Simulation summary

With DFT-r2SCAN, we obtain for Zr<sub>9</sub>Zn<sub>4</sub>O<sub>3</sub> [P6<sub>3</sub>/mmc] a magnetic moment per atom of 0.10 μB/atom.
With DFT-r2SCAN, we obtain for ZrOs<sub>8</sub>B [P-31m] a magnetic moment per atom of 0.00 μB/atom.
Calculations on TiTc<sub>2</sub>Ga [Fm-3m] with DFT-PBEsol yield a magnetic moment per atom of 0.00 μB/atom.
With r²SCAN+SOC, we obtain for MnPt [P4/mmm] a magnetic moment per atom of 0.00 μB/atom.
Calculations on ZnRh2O4 [Fd-3m] with r²SCAN+rVV10 yield a magnetic moment per atom of 0.00 μB/atom.
With r²SCAN+rVV10, we obtain for YThAs<sub>2</sub> [R-3m] a magnetic moment per atom of 0.00 μB/atom.
Calculations on KSmSe<sub>2</sub> [R-3m] (pressurized to 1.5 GPa) with DFT-PBEsol yield a magnetic moment per atom of 1.25 μB/atom.
Calculations on LaSb<sub>5</sub>O<sub>9</sub> [Cm] with r²SCAN+rVV10 yield a magnetic moment per atom of 0.00 μB/atom.
With r²SCAN+rVV10, we obtain for ZnIn3As3Te [Cm] a magnetic moment per atom of 0.00 μB/atom.
Calculations on La<sub>4</sub>AgC [C2/c] with DFT-r2SCAN yield a magnetic moment per atom of 0.20 μB/atom.
Calculations on LaRh3B2 [P6/mmm] with DFT-r2SCAN yield a magnetic moment per atom of 0.00 μB/atom.
With DFT-HSE06, we obtain for ScMoO3 [P-1] a magnetic moment per atom of 0.00 μB/atom.
Calculations on CeB<sub>2</sub>C<sub>2</sub> [P4/mbm] with DFT-r2SCAN yield a magnetic moment per atom of 0.00 μB/atom.
With r²SCAN+U, we obtain for Bi2FeGaO6 [Cm] a magnetic moment per atom of 0.00 μB/atom.
With r²SCAN+rVV10, we obtain for NiPS<sub>3</sub> [C2/m] a magnetic moment per atom of 0.00 μB/atom.
With DFT-HSE06, we obtain for KP [P2<sub>1</sub>2<sub>1</sub>2<sub>1</sub>] a magnetic moment per atom of 0.00 μB/atom.
Calculations on CsEuBrCl<sub>2</sub> [P4/mbm] with r²SCAN+rVV10 yield a magnetic moment per atom of 1.40 μB/atom.
With DFT-r2SCAN, we obtain for Ti<sub>2</sub>NiSi<sub>2</sub> [C2/m] a magnetic moment per atom of 0.00 μB/atom.
Calculations on Mg3ReH7 [P63/mmc] with DFT-r2SCAN yield a magnetic moment per atom of 0.00 μB/atom.
Calculations on Be<sub>2</sub>VN<sub>3</sub> [Cc] with DFT-r2SCAN yield a magnetic moment per atom of 0.00 μB/atom.
Calculations on Nb<sub>4</sub>V<sub>2</sub>C<sub>3</sub>As<sub>3</sub> [C2/c] with DFT-r2SCAN yield a magnetic moment per atom of 0.00 μB/atom.
Calculations on O3-type NaCrS<sub>2</sub> with DFT-r2SCAN yield a magnetic moment per atom of 0.75 μB/atom.
Calculations on ThSnNSeI [P4/nmm] with DFT-HSE06 yield a magnetic moment per atom of 0.00 μB/atom.
With DFT-r2SCAN, we obtain for Sc<sub>2</sub>TiSi [P4/nmm] (remark: the magnetic order is undecided) a magnetic moment per atom of 0.00 μB/atom.
With r²SCAN+rVV10, we obtain for K5Eu3Cl12 [P-62m] a magnetic moment per atom of 0.00 μB/atom.
With DFT-r2SCAN, we obtain for Nb<sub>6</sub>Mo<sub>5</sub>Fe [Immm] a magnetic moment per atom of 0.00 μB/atom.
With DFT-r2SCAN, we obtain for K<sub>2</sub>NiF<sub>6</sub> [P-3m1] a magnetic moment per atom of 0.00 μB/atom.
Calculations on ZrCoNi2P [I-4m2] with r²SCAN+rVV10 yield a magnetic moment per atom of 0.36 μB/atom.
With DFT-PBEsol, we obtain for Sc<sub>2</sub>WMn<sub>6</sub> [I4<sub>1</sub>/amd] a magnetic moment per atom of 0.40 μB/atom.
With DFT-PBEsol, we obtain for Y<sub>2</sub>Zr<sub>2</sub>N<sub>3</sub> [R-3m] a magnetic moment per atom of 0.00 μB/atom.
With DFT-r2SCAN, we obtain for PdRhO4 [P21/c] a magnetic moment per atom of 0.17 μB/atom.
Calculations on Au1 O6 Rh1 Te1 [P-31c, no. 163] with DFT-r2SCAN yield a magnetic moment per atom of 0.00 μB/atom.